Calculated properties

DFT-r2SCAN run on chalcopyrite ZnGeSb2, under biaxial strain of -3% in the (001) plane (remark: without LO-TO splitting) finished: highest phonon wavenumber at q = 0 (without LO–TO splitting) = 234 cm⁻¹
r2SCAN with spin–orbit coupling run on orthorhombic BVO, holes in the valence band finished: Seebeck coefficient S at T = 900 K and doping concentration 1e+18 cm⁻³ = 775 uV/K, Seebeck coefficient S at T = 900 K and doping concentration 1e+19 cm⁻³ = 577 uV/K, Seebeck coefficient S at T = 900 K and doping concentration 1e+20 cm⁻³ = 380 uV/K, Seebeck coefficient S at T = 900 K and doping concentration 1e+21 cm⁻³ = 188 uV/K
DFT-HSE06 run on (10-10) ScPd2Sn surface (P6_3/mmc, hexagonal), 7.7 Å thick layer finished: electronic DOS in a window of about ±0.2 eV centered on the Fermi energy = 0.578 states/eV per atom
r2SCAN+U shifted to the HSE06 gap run on SrCdMnF6 (P4_2nm, tetragonal) finished: ordinary refractive index at 589 nm = 1.48, refractive index along the c axis at 589 nm = 1.50
HISS run on Ti3Hf (P6_3/mmc, hexagonal) finished: volume = 19 Å³ per atom
r2SCAN+rVV10 run on In4SnSe7 (Pc, monoclinic) finished: elastic shear modulus = 11.0 GPa, E = 28.7 GPa, negative ratio of transverse to axial strain = 0.30, ρ_calc = 5.05 g/cm³, inverse volume compressibility = 23.9 GPa, universal anisotropy index A^U = 0.84
DFT-r2SCAN run on Ta2AlSn3 (Fmm2, orthorhombic) (remark: doubtful: the cell and its end members may not have kept one structure) finished: excess enthalpy over a mechanical mixture of I4/mcm TaSn2 and I4/mcm TaAl2 = 50.87 meV per atom
DFT-r2SCAN run on Ba3Fe2Sn7 (Cmmm, orthorhombic) finished: calculated Eg (with SOC) = 0.00 eV
r2SCAN+rVV10 with HSE06 band edges run on Y2ZnSe4 spinel, substitutional Al impurity at the Zn site (AlZn), under the most favorable growth conditions for the defect (remark: Its formation energy is below zero at every Fermi level, so either the crystal takes up this defect in bulk, or a competing phase that would limit it isn't listed) finished: defect formation energy at mid-gap = -0.92 eV
r2SCAN+rVV10 run on C39H31NO4S (P1, triclinic) finished: effective mass of electrons at an angle of 3° to the crystallographic b axis = 4.6 mₑ, effective electron mass at 6° to the a direction = 9.3 mₑ
r2SCAN+rVV10 run on I41md NbAs(001) on Im-3m Li(100) finished: d_min (film–substrate) = 2.50 Å
r2SCAN with HSE06 band edges run on BaAgP3O9 (P2_12_12_1, orthorhombic), substitutional F impurity at the O site (FO), at (0.12, 0.8, 0.89), Wyckoff 4a finished: (-1/+1) charge transition level above the VBM = 2.65 eV, (-1/+1) charge transition level below the CBM = 2.48 eV
DFT-r2SCAN run on BaMgZnIn2 (I-4m2, tetragonal) finished: principal EFG component Vzz at the In site = -4.12 ×10²¹ V/m², EFG asymmetry parameter η at the In site = 0.69, size of the In NMR quadrupolar coupling CQ = 76.9 MHz, max. NQR freq. (In) = 12.3 MHz
DFT-r2SCAN run on Nd3Rh4Ge13 (Pm-3n, cubic) finished: DOS(EF) = 0.28 per eV per atom
DFT-r2SCAN run on YAgSeS (P2_1, monoclinic) finished: elastic constant C11 = 91.1 GPa, elastic constant C12 = 47.0 GPa, elastic constant C13 = 46.7 GPa, elastic constant C22 = 102 GPa, elastic constant C23 = 51.6 GPa, elastic constant C33 = 100 GPa
DFT-PBEsol run on Fe4IrNiGe2 (P-4m2, tetragonal) finished: total magnetic moment per atom = 1.2 μB/atom
DFT-HSE06 run on Ba2MgSi2O7 (P-421m), Mg 2p3/2 core level finished: core-level binding energy referenced to the VBM = 46.88 eV
DFT-r2SCAN run on GaBAs2 (P-4m2, tetragonal), under 3 GPa finished: unit-cell edge length a = 3.625 Å, c = 5.317 Å, ρ_calc = 5.477 g/cm³, average nearest-neighbour interatomic distance = 2.196 Å, shortest B–neighbor distance in the first coordination shell = 2.139 Å, maximum distance from B to its first-shell neighbors = 2.139 Å
BEEF-vdW run on Fe2Ni9Si (P4/mmm, tetragonal) finished: total magnetic moment per atom = 0.8 μB/atom
DFT-r2SCAN run on NbNiGe (Pnma, orthorhombic) finished: elastic constant C44 = 115 GPa, elastic constant C55 = 58.8 GPa, elastic constant C66 = 85.0 GPa
DFT-r2SCAN run on La(SeO3)F (P21/c) finished: hole effective mass along the c axis = 10 mₑ, mh* (∥ b) = 16 mₑ
r2SCAN with spin–orbit coupling run on Co3Ni4Pt2 (C2/m) finished: magnetocrystalline anisotropy coefficient = 1.20 MJ/m³, magneto-crystalline anisotropy energy E_MCA = 0.11 meV per magnetic atom, magnetic anisotropy field HK = 2.9 T, dimensionless magnetic hardness (κ) = 1.17, theoretical (BH)_max = 219 kJ/m³, spin magnetization = 1.05 T
SevenNet-l3i5 (machine-learned potential) run on Zr4GaSnC2 (P-6m2) finished: volume = 18 Å³ per atom
DFT-r2SCAN run on Cr4Al (I4/m, tetragonal) finished: highest magnetic moment on any atom = 2.47 Bohr magnetons, μ_0M_s = 0.00 T, energetic preference for ferromagnetism over the lowest-lying alternative ordering = -303 meV per magnetic atom
DFT-r2SCAN run on Y5GeSe4 (I4/m, tetragonal) finished: incompressibility = 79 GPa
DFT-r2SCAN run on Ti12PdZn3 (P4/mmm, tetragonal) finished: ρ_calc = 5.61 g/cm³
DFT-r2SCAN run on Nb4ZnC2As (P-6m2, hexagonal) finished: principal EFG component Vzz at the Zn site = -8.17 ×10²¹ V/m², EFG asymmetry parameter η at the Zn site = 0.00, size of the Zn NMR quadrupolar coupling CQ = 24.1 MHz, max. NQR freq. (Zn) = 7.23 MHz, principal EFG component Vzz at the C site = 0.16 ×10²¹ V/m², EFG asymmetry parameter η at the C site = 0.00
DFT-r2SCAN run on TaPtZn (P-62m, hexagonal) finished: ε2 at 0.5 eV excluding the intraband (Drude) term = 31, ε2 at 0.75 eV excluding the intraband (Drude) term = 24, ε2 at 1 eV excluding the intraband (Drude) term = 33, ε2 at 1.25 eV excluding the intraband (Drude) term = 34, ε2 at 1.5 eV excluding the intraband (Drude) term = 28, ε2 at 2 eV excluding the intraband (Drude) term = 26
DFT-PBEsol run on CsNa2InCl6 (R3) finished: polycrystalline shear modulus in the Voigt-Reuss-Hill approximation = 6.14 GPa, Young's modulus (Voigt–Reuss–Hill average) = 16.28 GPa, single-crystal elastic constant C11 = 24.12 GPa, single-crystal elastic constant C12 = 11.98 GPa, single-crystal elastic constant C13 = 9.95 GPa
GAM run on WSSe (P3m1, trigonal), P3m1 ordering, 20% unlike pairs (remark: doubtful: it includes the strain energy of another functional's geometry) finished: heat of formation = -0.2 eV per atom
DFT-r2SCAN run on Sr2AlH7 (C2/c, monoclinic) finished: average Bader volume per Sr atom = 18.6 Å^3, average Bader volume per Al atom = 4.4 Å^3, average Bader volume per H atom = 11.1 Å^3
r2SCAN+rVV10 run on RhGeTe (Pbca, orthorhombic) finished: volume = 20 Å³ per atom